According to LDA, Li8GeO6 in P6_3cm, #185 (uniaxial strain ε = +4.5% along [1-100]) has a harmonic mean of the directional hole effective masses of 2.240 m_e, a total energy per atom referenced to zero strain of 6.890 meV atom⁻¹ and a uniaxial stress σ (positive in tension) of 5.474 GPa.
According to LDA, Na7LiS4 in P-43m, #215 (remark: doubtful) has a harmonic mean of the directional hole effective masses of 0.914 m_e.